Calculated properties

Formula; Space group; Theory; Remark; Result
ZrCuN2; No. 166; WC; doubtful; "cell volume (hexagonal axes, 12 atoms) 130.0 Å³; volume per atom 10.83 Å³"
MoSc3Na4O8; No. 166; r2SCAN+U; -; "cell volume V (hexagonal axes) 559.7 Å³; number of atoms in the cell 48"
SnGeSi; No. 8; LDA; -; "conventional cell volume 602.1 Å³; number of formula units Z 8"
delta-Al3Ni2; P-3m1; vdW-DF2; -; "conventional cell volume 73.94 Å³; number of formula units Z 1"
Cu2Y; No. 74; HSE06+D3; -; "unit cell volume 203.0 Å³; number of atoms in the cell 12"
Mo2RuTe4; No. 1; r2SCAN+rVV10; -; "unit cell volume (14 atoms) 354.3 Å³; volume per atom 25.31 Å³"
ReTe2Cl12; No. 2; r2SCAN+rVV10; -; unit-cell volume (15 atoms) 404.1 Å³
TiHf3S8; No. 166; LDA; -; "unit-cell volume (hexagonal axes) 738.0 Å³; number of formula units Z 3"
AmCuRbS3; No. 63; r2SCAN+rVV10; -; "unit-cell volume 585.6 Å³; number of formula units Z 4"
Al6P2AsSb3; No. 25; PBE+D4; -; "cell volume V 298.5 Å³; number of atoms in the cell 12"
AgBaI3; No. 12; r2SCAN; -; "volume of the unit cell 833.5 Å³; number of atoms in the cell 20; volume per atom 41.68 Å³"
Lu2O6Se; No. 15; HSE06; -; unit cell volume (36 atoms) 429.1 Å³
Cu; -; GFN1-xTB (tight binding); -; unit cell volume (4 atoms) 55.96 Å³
SnNaCsAs2; No. 119; r2SCAN+rVV10; -; "cell volume V 299.5 Å³; number of atoms in the cell 10"
ZrHf2S6; No. 148; PBE+D3(BJ); -; "unit cell volume (hexagonal axes, Z = 3) 583.2 Å³; volume per atom 21.60 Å³"
Mg3Sb2As4; C2/m; r2SCAN+rVV10; -; unit-cell volume (36 atoms) 917.6 Å³